compound	symmetry	theory	formation energy per atom [eV/atom]
Na3U2VSe6	C2/m	DFT-r2SCAN	-1.49
orthorhombic Ca$_5$NbN$_5$	Pbcm	DFT-r2SCAN	-1.27